Simulation summary

Mn3Ti2Si [P63/mmc] (double counting: fixed, bands: r2scan, kelvin: 600) was studied in r2SCAN+DMFT at 600 K with a fixed double counting, where its magnetic ions' share of the states at the poorer edge of the gap by DMFT, taken as 0 if there is no gap or a wide band sets it equals 0.00 %.

Within DFT-HSE06, MoAl2O6 [P42/mnm] is found to have a computed least direct gap of 2.34 eV, a computed band gap with spin-orbit coupling of 2.34 eV, a density of 4.77 g/cm³ and an energy above competing phases of 107 meV/atom.

Within r2SCAN+rVV10, C6H18AsCl2NSi2 [P-1] is found to have a hole mass (at 11° from [10−1]) of 3.5 m_e, a hole mass (at 14° from [101]) of 7.7 m_e and a hole mass (at 11° from the normal to the ac plane) of 20 m_e.

Cu5W [R32] was studied in TASK (remark: doubtful: the cells may be in different spin or electronic states, so their differences needn't come from the stated change), where its density of states within about 0.2 eV of the Fermi level equals 0.388 states/eV per atom.

Within HSE06 with spin–orbit coupling, IrAsP [P21/c] is found to have a undoped Seebeck coefficient with scattering by density of states (600 K) of 876 μV/K and a undoped Seebeck coefficient with scattering by density of states (900 K) of 611 μV/K.

Within DFT-r2SCAN, Al2MoV3C2 [P63/mmc] is found to have a shear modulus of 135 GPa and a Young's modulus of 328 GPa.

CoWB [Pnma] was studied in DFT-r2SCAN, where its shear modulus equals 215 GPa and its Young's modulus equals 536 GPa.

ZnRbCsTe [F-43m] was studied in PET-OMat-S (machine-learned potential), where its volume equals 44 Å³/atom.

Within r2SCAN+rVV10, C8H10Ag2N6O4S [C2/c] is found to have a hole mass (at 10° from c) of 1.2 m_e, a hole mass (along b) of 14 m_e and a hole mass (at 10° from the normal to the bc plane) of 16 m_e.

Within DFT-r2SCAN, the Ga4CuPdSr2(0 0 1) surface [Amm2] (Sr-terminated, with 2 Ga beneath) is found to have a work function of 2.3 eV.

Within r2SCAN+rVV10, zincblende magnesium telluride (at 300 K) is found to have a cubic forces at classical thermal displacements percent of harmonic of 23, a four phonon percent of heat carrying phonons scattering of 19 and a tunnelling percent of conductivity of 1.

Within r2SCAN shifted to the HSE06 gap, AuNa3O [Pm-3m] is found to have a refractive index at long wavelengths of 2.38, an electronic permittivity of 5.64, a refractive index at 589 nm of 2.93, an onset of direct absorption at 1 per μm of 1.82 eV, a computed onset above band gap of 0.01 eV and an onset of direct absorption at 10 per μm of 2.20 eV.

Within DFT-r2SCAN, Al3CoTi3Si2 [P-62m] is found to have a volume of 15 Å³/atom.

Within DFT-PBEsol, Ca2NaPO [P4/mmm] is found to have a lowest optical phonon at the zone centre (negative if imaginary) of 88.49 cm⁻¹.

Within DFT-r2SCAN, Ga2Pt2YBa [P-3m1] (remark: metallic, and in good metals electrons carry most of the heat) is found to have a bulk over shear modulus of 3.39, a longitudinal sound speed of 3.49 km/s, a transverse sound speed of 1.60 km/s, a mean sound speed of 1.81 km/s, a Debye temperature of 189 K and a minimum lattice thermal conductivity of 0.46 W/(m K).

GaTi2N MAX phase (at 600 K) was studied in DFT-r2SCAN, where its cubic forces at classical thermal displacements percent of harmonic equals 19, its four phonon percent of heat carrying phonons scattering equals 10 and its tunnelling percent of conductivity equals 1.

Within DD-RSH-CAM, V on Si's site in alpha-Si3N4 [P31c] (site 6c at 0.08 0.51 0) is found to have a zero phonon line (electron capture at charge 0) of 4.22 eV.

MgZn5Ga8 [I-4] was studied in DFT-r2SCAN, where its shear modulus equals 27.7 GPa, its Young's modulus equals 72.1 GPa, its Poisson ratio equals 0.30, its density equals 6.16 g/cm³ and its hydrostatic bulk modulus equals 61.4 GPa.

NbScSr2O6 [C2/m] (+2.4% shear strain between [001] and [010]) was studied in DFT-r2SCAN, where its static dielectric constant equals 40.

AlFe3N4 [P-43m] was studied in DFT-HSE06, where its computed least direct gap equals 2.67 eV.

Within DFT-PBEsol, Y4N3 [R-3m] is found to have a net magnetic moment of 0.0 μB/atom.

The (100) surface of SrAu2InAl [P4/nmm] (ending in SrAu2InAl over SrAu2InAl) was studied in DFT-r2SCAN, where its work function equals 3.8 eV.

MnNbVSe4 [Cm] was studied in DFT-r2SCAN (remark: has imaginary modes; may be too low, without LO-TO splitting), where its highest phonon frequency equals 296 cm-1.

Within r2SCAN+rVV10, C12H6N4 [P-1] is found to have a bulk modulus of 17 GPa.